Computed values

Compound	Space group	Theory	Result
Y3Cu2Al9	Immm	DFT-r2SCAN	free-carrier plasma energy without interband screening 3.23 eV; smallest principal Drude plasma energy ħω_p 2.58 eV; energy of the lowest plasmon mode 14.73 eV; α_s (opaque sample) 39 %; daylight transmission at 10 nm thickness 16 %; width of the energy range where the principal components of Re ε differ in sign 0.00 eV
YNb₂B₆	P6/mmm	DFT-r2SCAN	free-carrier plasma energy without interband screening 5.83 eV; smallest principal Drude plasma energy ħω_p 5.57 eV; energy of the lowest plasmon mode 21.05 eV; α_s (opaque sample) 41 %; daylight transmission at 10 nm thickness 26 %; width of the energy range where the principal components of Re ε differ in sign 0.00 eV
CaPt₅As₂	Immm	DFT-r2SCAN	free-carrier plasma energy without interband screening 2.78 eV; smallest principal Drude plasma energy ħω_p 2.52 eV; energy of the lowest plasmon mode 14.77 eV; α_s (opaque sample) 46 %; daylight transmission at 10 nm thickness 26 %; width of the energy range where the principal components of Re ε differ in sign 0.00 eV
Sr₂Pt₃Ge₅	Ibam	DFT-r2SCAN	free-carrier plasma energy without interband screening 3.39 eV; smallest principal Drude plasma energy ħω_p 3.15 eV; energy of the lowest plasmon mode 13.74 eV; −ε_1/ε_2 at 633 nm 0.20; α_s (opaque sample) 42 %; daylight transmission at 10 nm thickness 31 %
La₄Rh₂Pd₅	P2/m	DFT-r2SCAN	free-carrier plasma energy without interband screening 2.82 eV; smallest principal Drude plasma energy ħω_p 2.63 eV; energy of the lowest plasmon mode 10.26 eV; α_s (opaque sample) 49 %; daylight transmission at 10 nm thickness 24 %; width of the energy range where the principal components of Re ε differ in sign 0.00 eV
Sr₂Au₅Si₃	Ibam	DFT-r2SCAN	free-carrier plasma energy without interband screening 3.38 eV; smallest principal Drude plasma energy ħω_p 3.19 eV; energy of the lowest plasmon mode 12.62 eV; −ε_1/ε_2 at 633 nm 0.50; α_s (opaque sample) 35 %; daylight transmission at 10 nm thickness 30 %
Sc₃Pd₄Zn₄	Immm	DFT-r2SCAN	free-carrier plasma energy without interband screening 3.89 eV; smallest principal Drude plasma energy ħω_p 3.65 eV; energy of the lowest plasmon mode 11.21 eV; −ε_1/ε_2 at 633 nm 0.67; α_s (opaque sample) 33 %; daylight transmission at 10 nm thickness 31 %
Sr₂PtCu	R3m	r2SCAN+rVV10	free-carrier plasma energy without interband screening 4.03 eV; smallest principal Drude plasma energy ħω_p 3.85 eV; −ε_1/ε_2 at 633 nm 0.41; α_s (opaque sample) 46 %; daylight transmission at 10 nm thickness 50 %
Y₄PtSeS₂	P2/m	DFT-r2SCAN	free-carrier plasma energy without interband screening 2.98 eV; smallest principal Drude plasma energy ħω_p 2.76 eV; energy of the lowest plasmon mode 12.64 eV; α_s (opaque sample) 54 %; daylight transmission at 10 nm thickness 54 %; width of the energy range where the principal components of Re ε differ in sign 0.00 eV
MnPt₄Cu₄	I4/mmm	DFT-r2SCAN	free-carrier plasma energy without interband screening 6.00 eV; smallest principal Drude plasma energy ħω_p 5.73 eV; −ε_1/ε_2 at 633 nm 0.37; α_s (opaque sample) 34 %; daylight transmission at 10 nm thickness 22 %; width of the energy range where the principal components of Re ε differ in sign 0.00 eV
MnZn2Al	P4/mmm	DFT-r2SCAN	free-carrier plasma energy without interband screening 6.62 eV; smallest principal Drude plasma energy ħω_p 6.31 eV; energy of the lowest plasmon mode 15.17 eV; −ε_1/ε_2 at 633 nm 0.19; α_s (opaque sample) 38 %; daylight transmission at 10 nm thickness 24 %
Ca₂Rh₄GaAs₃	P4̄m2	DFT-r2SCAN	free-carrier plasma energy without interband screening 3.59 eV; smallest principal Drude plasma energy ħω_p 2.84 eV; energy of the lowest plasmon mode 15.68 eV; −ε_1/ε_2 at 633 nm 0.38; α_s (opaque sample) 41 %; daylight transmission at 10 nm thickness 34 %
Ba₃Ca₃Ag₄	Amm2	DFT-r2SCAN	free-carrier plasma energy without interband screening 2.23 eV; smallest principal Drude plasma energy ħω_p 2.03 eV; energy of the lowest plasmon mode 8.11 eV; −ε_1/ε_2 at 633 nm 0.91; α_s (opaque sample) 36 %; daylight transmission at 10 nm thickness 50 %
Sc2Co2Si	Immm	DFT-r2SCAN	free-carrier plasma energy without interband screening 3.46 eV; smallest principal Drude plasma energy ħω_p 1.98 eV; energy of the lowest plasmon mode 16.15 eV; α_s (opaque sample) 45 %; daylight transmission at 10 nm thickness 23 %; width of the energy range where the principal components of Re ε differ in sign 0.00 eV
SrNiPtGe₂	I4̄m2	DFT-r2SCAN	free-carrier plasma energy without interband screening 5.08 eV; smallest principal Drude plasma energy ħω_p 4.86 eV; energy of the lowest plasmon mode 14.13 eV; −ε_1/ε_2 at 633 nm 0.01; α_s (opaque sample) 43 %; daylight transmission at 10 nm thickness 40 %
SrMgAuSn₂	I4̄m2	DFT-r2SCAN	free-carrier plasma energy without interband screening 4.35 eV; smallest principal Drude plasma energy ħω_p 3.98 eV; energy of the lowest plasmon mode 12.18 eV; α_s (opaque sample) 49 %; daylight transmission at 10 nm thickness 28 %; width of the energy range where the principal components of Re ε differ in sign 0.00 eV